Calculations on the Sn_Hf–Cuᵢ complex in m-HfO₂ with DFT-HSE06 yield a binding energy (Sn_Hf (q = 0) + Cuᵢ (q = +3) ⇌ (Sn_Hf-Cuᵢ) (q = +3), energy cost of separating the pair) of 0.14 eV, a binding energy (Sn_Hf (q = 0) + Cuᵢ (q = +2) ⇌ (Sn_Hf-Cuᵢ) (q = +2), energy cost of separating the pair) of 0.10 eV, a binding energy (Sn_Hf (q = 0) + Cuᵢ (q = +1) ⇌ (Sn_Hf-Cuᵢ) (q = +1), energy cost of separating the pair) of 0.09 eV and a binding energy (Sn_Hf (q = -2) + Cuᵢ (q = +1) ⇌ (Sn_Hf-Cuᵢ) (q = -1), energy cost of separating the pair) of 0.91 eV.

Calculations on the V_O–V_O complex in ordered Hf₀.₅Zr₀.₅O₂ (#7) (an ordered alloy) with DFT-HSE06 yield a binding energy (Fermi level at the host's own trapped hole's level, energy cost of separating the pair) of -0.10 eV, a binding energy (EF at midgap, energy cost of separating the pair) of -0.10 eV, a binding energy (EF at the CBM, energy cost of separating the pair) of 0.32 eV and a binding energy (neutral defects, energy cost of separating the pair) of 0.01 eV.

Calculations on the F_O–V_Si complex in alpha-quartz SiO₂ (#154) with DFT-HSE06 (remark: F_O–v_Si(-3) may not be converged; the host may rearrange around v_Si(-2)) yield a binding energy (F_O (q = -1) + V_Si (q = -2) ⇌ (F_O-V_Si) (q = -3), energy cost of separating the pair) of 6.05 eV.

Calculations on the Y_Zr–Fᵢ complex in monoclinic ZrO₂ (#14) with DFT-HSE06 (remark: Y_Zr–F_i(0) can rearrange into a lower defect; the host may rearrange around Y_Zr–F_i(0); Y_Zr–F_i can rearrange into a lower defect; F_i(+1) can rearrange into a lower defect; F_i can rearrange into a lower defect) yield a binding energy (Y_Zr (q = -1) + Fᵢ (q = +1) ⇌ (Y_Zr-Fᵢ) (q = 0), energy cost of separating the pair) of 2.08 eV.

With DFT-HSE06, we obtain for Si on Ga's site next to a vacancy of As in zinc-blende GaAs (F-43m) (remark: Si_Ga–v_As can rearrange into a lower defect; v_As can rearrange into a lower defect) a binding energy (EF at the VBM, energy cost of separating the pair) of -0.25 eV, a binding energy (EF at midgap, energy cost of separating the pair) of 0.18 eV and a binding energy (neutral defects, energy cost of separating the pair) of 1.13 eV.

With DFT-r2SCAN, we obtain for the In_Ga–Sn_Ga complex in β-Ga₂O₃ (#12) a binding energy (In_Ga (q = 0) + Sn_Ga (q = +1) ⇌ (In_Ga-Sn_Ga) (q = +1), energy cost of separating the pair) of 0.00 eV.

Calculations on Cl on O's site next to N on O's site in alpha-Al2O3 (R-3c) with DFT-HSE06 yield a binding energy (Cl_O (q = +1) + N_O (q = +1) ⇌ (Cl_O-N_O) (q = +2), energy cost of separating the pair) of 0.14 eV, a binding energy (Cl_O (q = +1) + N_O (q = 0) ⇌ (Cl_O-N_O) (q = +1), energy cost of separating the pair) of 0.30 eV and a binding energy (Cl_O (q = +1) + N_O (q = -1) ⇌ (Cl_O-N_O) (q = 0), energy cost of separating the pair) of 0.61 eV.

With DFT-r2SCAN, we obtain for the N_B–V_B complex in hexagonal BN (remark: v_B can rearrange into a lower defect) a binding energy (N_B (q = +1) + V_B (q = 0) ⇌ (N_B-V_B) (q = +1), energy cost of separating the pair) of 2.65 eV, a binding energy (N_B (q = +1) + V_B (q = -1) ⇌ (N_B-V_B) (q = 0), energy cost of separating the pair) of 2.64 eV, a binding energy (N_B (q = 0) + V_B (q = -1) ⇌ (N_B-V_B) (q = -1), energy cost of separating the pair) of 1.22 eV and a binding energy (N_B (q = 0) + V_B (q = -2) ⇌ (N_B-V_B) (q = -2), energy cost of separating the pair) of 1.08 eV.

With DFT-HSE06, we obtain for the Be_Ga–Zn_Ga complex in wurtzite GaN a binding energy (Be_Ga (q = 0) + Zn_Ga (q = -1) ⇌ (Be_Ga-Zn_Ga) (q = -1), energy cost of separating the pair) of 0.19 eV and a binding energy (Be_Ga (q = -1) + Zn_Ga (q = -1) ⇌ (Be_Ga-Zn_Ga) (q = -2), energy cost of separating the pair) of -0.45 eV.

With PBE0, we obtain for the Si_Y–Oᵢ complex in cubic Y₂O₃ a binding energy (Si_Y (q = +1) + Oᵢ (q = 0) ⇌ (Si_Y-Oᵢ) (q = +1), energy cost of separating the pair) of 0.51 eV, a binding energy (Si_Y (q = +1) + Oᵢ (q = -2) ⇌ (Si_Y-Oᵢ) (q = -1), energy cost of separating the pair) of 1.03 eV and a binding energy (Si_Y (q = -1) + Oᵢ (q = -2) ⇌ (Si_Y-Oᵢ) (q = -3), energy cost of separating the pair) of -0.19 eV.

With DFT-HSE06, we obtain for the N_O–V_O complex in quartz-type GeO₂ (remark: N_O–v_O(0) has rearranged away from the named sites) a binding energy (neutral defects, energy cost of separating the pair) of 1.26 eV.

With DFT-r2SCAN, we obtain for the F_O–Mg_In complex in cubic In₂O₃ a binding energy (F_O (q = +1) + Mg_In (q = -1) ⇌ (F_O-Mg_In) (q = 0), energy cost of separating the pair) of 0.68 eV.

With DFT-r2SCAN, we obtain for the C_Si–Ge_Si complex in diamond cubic Si a binding energy (C_Si (q = 0) + Ge_Si (q = 0) ⇌ (C_Si-Ge_Si) (q = 0), energy cost of separating the pair) of -0.10 eV.

Calculations on the Zn_In–Hᵢ complex in zinc blende InP (#216) with DFT-r2SCAN yield a binding energy (Zn_In (q = -1) + Hᵢ (q = +1) ⇌ (Zn_In-Hᵢ) (q = 0), energy cost of separating the pair) of 0.84 eV.

Calculations on interstitial H next to interstitial H in CaF2 (Fm-3m) with DFT-HSE06 yield a binding energy (Hᵢ (q = +1) + Hᵢ (q = +1) ⇌ (Hᵢ-Hᵢ) (q = +2), energy cost of separating the pair) of -0.45 eV, a binding energy (Hᵢ (q = -1) + Hᵢ (q = +1) ⇌ (Hᵢ-Hᵢ) (q = 0), energy cost of separating the pair) of 3.74 eV and a binding energy (Hᵢ (q = -1) + Hᵢ (q = -1) ⇌ (Hᵢ-Hᵢ) (q = -2), energy cost of separating the pair) of -0.15 eV.

Calculations on the O_C–Fᵢ complex in 4H-SiC with DFT-HSE06 yield a binding energy (O_C (q = +2) + Fᵢ (q = -1) ⇌ (O_C-Fᵢ) (q = +1), energy cost of separating the pair) of 2.99 eV and a binding energy (O_C (q = +1) + Fᵢ (q = -1) ⇌ (O_C-Fᵢ) (q = 0), energy cost of separating the pair) of 2.24 eV.

With DFT-HSE06, we obtain for the Ti_Al–Zr_Al complex in 2H-AlN a binding energy (Ti_Al (q = +1) + Zr_Al (q = +1) ⇌ (Ti_Al-Zr_Al) (q = +2), energy cost of separating the pair) of -0.51 eV, a binding energy (Ti_Al (q = 0) + Zr_Al (q = +1) ⇌ (Ti_Al-Zr_Al) (q = +1), energy cost of separating the pair) of 0.24 eV, a binding energy (Ti_Al (q = 0) + Zr_Al (q = 0) ⇌ (Ti_Al-Zr_Al) (q = 0), energy cost of separating the pair) of 0.75 eV, a binding energy (Ti_Al (q = -1) + Zr_Al (q = 0) ⇌ (Ti_Al-Zr_Al) (q = -1), energy cost of separating the pair) of 0.97 eV and a binding energy (Ti_Al (q = -1) + Zr_Al (q = -1) ⇌ (Ti_Al-Zr_Al) (q = -2), energy cost of separating the pair) of 0.71 eV.

Calculations on the C_As–Si_As complex in c-BAs with DFT-r2SCAN yield a binding energy (C_As (q = -1) + Si_As (q = -1) ⇌ (C_As-Si_As) (q = -2), energy cost of separating the pair) of -0.49 eV.

With DFT-r2SCAN, we obtain for Al on Si's site next to interstitial O in β-Si3N4 (P63/m) (remark: the host may rearrange around Al_Si–O_i(-3); the host may rearrange around O_i(-2)) a binding energy (Al_Si (q = -1) + Oᵢ (q = -2) ⇌ (Al_Si-Oᵢ) (q = -3), energy cost of separating the pair) of -0.59 eV.